Computed values

We ran HSE06 on LiMg6CrO8 [P4/mmm, tetragonal] and found that its total spin moment per formula unit is 0.00 μB.
When MgThO3 [R3c, rhombohedral] is calculated with r²SCAN, the total spin moment per formula unit is 0.00 μB.
When PtNi4 [I4/m, tetragonal] is calculated with BLYP, the total spin moment per formula unit is 2.8 μB.
We ran r²SCAN on V3FePd12 [P4/mmm, tetragonal] and found that its total spin moment per formula unit is 5.96 μB.
We ran r²SCAN on NdGaSb2 [I-42d, tetragonal] (remark: 4f moments left out) and found that its total spin moment per formula unit is 0.00 μB.
When rutile ferrous fluoride [P4_2/mnm, tetragonal] is calculated with r²SCAN (remark: in its own antiferromagnetic order), the total spin moment per formula unit is 0.00 μB.
We ran r²SCAN on YFe4Si2 [Pnnm, orthorhombic] (remark: the magnetic order is undecided) and found that its total spin moment per formula unit is 9.16 μB.
When ZnMnSiO4 [Cmcm, orthorhombic] is calculated with r2SCAN+U, the total spin moment per formula unit is 0.00 μB.
We ran PBE on MgZn2P2 [P-3m1, trigonal] and found that its total spin moment per formula unit is 0.00 μB.
We ran r2SCAN+D4 on As8S9Cl2 [Cm] and found that its total spin moment per formula unit is 0.00 μB.
When VNbO4 [Cmmm, orthorhombic] is calculated with r²SCAN (remark: other calculations of this phase find no net moment), the total spin moment per formula unit is 1.93 μB.
When Li2SrS2 [Pnma, orthorhombic] is calculated with r²SCAN, the total spin moment per formula unit is 0.00 μB.
We ran r2SCAN+rVV10 on 1T-lithium vanadium disulfide and found that its total spin moment per formula unit is 0.00 μB.
We ran r²SCAN on scandium orthoborate (ScBO3) [C2/c, monoclinic] and found that its total spin moment per formula unit is 0.00 μB.
When lutetium orthotantalate (LuTaO4) [Cmcm, orthorhombic] is calculated with PBE, the total spin moment per formula unit is 0.00 μB.
When IrAuCd2H2 [P4/mmm] is calculated with r²SCAN, the total spin moment per formula unit is 0.00 μB.
We ran r2SCAN+U on Li7Fe9O16 [P-1, triclinic] and found that its total spin moment per formula unit is 35.00 μB.
We ran r²SCAN on ZrNb2O7 [Cm] and found that its total spin moment per formula unit is 0.00 μB.
When BSBr [Cc, monoclinic] is calculated with r2SCAN+D4, the total spin moment per formula unit is 0.00 μB.
We ran r2SCAN+rVV10 on Y2ZnAs2Se [I4/mmm, tetragonal] and found that its total spin moment per formula unit is 0.00 μB.
We ran r2SCAN+rVV10 on MnNi4Ge6 [I-42m, tetragonal] (remark: another spin order may be lower) and found that its total spin moment per formula unit is 4.44 μB.
We ran r2SCAN0 on δ-MoN [P63mc] and found that its total spin moment per formula unit is 0.1 μB.
We ran LDA on V2SnS4Se2 [P3m1, trigonal] (remark: doubtful: the smearing may have much effect on the result) and found that its total spin moment per formula unit is 0.28 μB.
We ran r²SCAN on Bi2Sb2Se3 [R-3m] and found that its total spin moment per formula unit is 0.00 μB.